Simulation summary

When Ti$_{4}$C$_{2}$N [C2/m] is calculated with r2SCAN, the mass density is 4.81 g/cm³, the cohesive energy is 6.78 eV per atom and the density of states at the Fermi level is 0.35 per eV per atom.
When MgAg2Sb [Cmcm] is calculated with PBEsol, the magnetic moment per atom is 0.0 μB per atom.
We ran r2SCAN+rVV10 on Ba$_{2}$AcAu$_{3}$Si$_{3}$ [P3m1] and found that its ΔE$_{f}$ is -0.7 eV per atom.
We ran r2SCAN, from the Fermi surface on LiW$_{3}$O$_{9}$ [P4/mmm] and found that its mean plasma frequency is 3.83 eV.
We ran r2SCAN+rVV10 on NaCa$_{2}$ScO$_{4}$ [Cm] and found that its magnetic moment per atom is 0.0 μB per atom.
When Na$_{3}$In$_{3}$Te$_{2}$Se$_{4}$ [R3m] is calculated with r2SCAN, the magnetic moment per atom is 0.0 μB per atom.
When Tc2ZnSi2 [I4/mmm] is calculated with PBEsol, the V/N is 13 Å^3/atom.
We ran r2SCAN on ScNiGa$_{4}$Si [P4/mmm] and found that its mass density is 6.17 g/cm³, its energy above the lowest-energy combination of other phases is 95 meV/atom, its cohesive energy is 3.90 eV per atom and its density of states at the Fermi level is 0.41 per eV per atom.
When Al$_{3}$PAs$_{2}$ [I-4m2] is calculated with PBE, the frequency of the lowest Γ-point optical mode (negative values denote imaginary frequencies) is 93.72 cm⁻¹.
When Li$_{4}$CrMn$_{2}$P$_{3}$ [P4/nmm] is calculated with r2SCAN, the largest local moment is 3.80 μ_B, the spontaneous magnetization is 0.00 T, the magnitude of the spin polarization at the Fermi level is 0.0 % and the energy gain of the FM state over the most stable alternative spin configuration is -453 meV per magnetic atom.
We ran PBE on hexagonal close-packed Re and found that its electronic DOS in a window of about ±0.2 eV centered on the Fermi energy is 0.857 states/eV per atom and its avg. Fermi velocity v$_{F}$ is 5.581 10⁵ m/s.
We ran r2SCAN on β-BaZrF$_{6}$ and found that its ΔE$_{f}$ is -4.2 eV per atom.
When CsCl-type RhIn is calculated with PBE, the ΔE$_{f}$ is -0.4 eV per atom.
When Sr$_{2}$PdH$_{4}$ [Pnma] is calculated with r2SCAN, the mass density is 4.68 g/cm³ and the energy above the lowest-energy combination of other phases is 1 meV/atom.
When Gd3Ta4Ge4 [I4/mmm] is calculated with r2SCAN, the theoretical band gap is 0.0 eV.
We ran r2SCAN on KSbSe2 [Cc] and found that its ε$_{∞}$ (r2SCAN) is 5.37.